First-principles data

TiSe2O5 (C2/c) was studied in r2SCAN+U+rVV10, where its elastic stiffness C46 equals -17.4 GPa.